Within DFT-r2SCAN, Tl$_{2}$SeS (Fmmm) is found to have a total magnetic moment per formula unit of 0.00 μB.
Within r²SCAN+U, Cu$_{3}$MnO$_{6}$ (P2$_{1}$/c) is found to have a total magnetic moment per formula unit of 0.00 μB.
Within r²SCAN0, Ba$_{24}$AuZr$_{5}$O$_{36}$ (P-1) (remark: the magnetic order is undecided) is found to have a total magnetic moment per formula unit of 1.00 μB.
Within DFT-HSE06, Na$_{3}$Li$_{3}$Lu$_{4}$O$_{9}$ (P2/m) is found to have a total magnetic moment per formula unit of 0.00 μB.
Ba$_{2}$CaY$_{2}$C$_{3}$ (P2$_{1}$/m) was studied in DFT-r2SCAN, where its total magnetic moment per formula unit equals 0.00 μB.
FeV2Si2 (P4/mbm) was studied in DFT-r2SCAN (remark: other calculations of this phase find no net moment), where its total magnetic moment per formula unit equals 2.82 μB.
Within DFT-r2SCAN, Sr$_{3}$LaAl$_{2}$Ta$_{2}$O$_{12}$ (Pn-3m) (remark: the magnetic order is undecided) is found to have a total magnetic moment per formula unit of 0.99 μB.
LiScTe$_{2}$ (R-3m) was studied in r²SCAN+rVV10, where its total magnetic moment per formula unit equals 0.00 μB.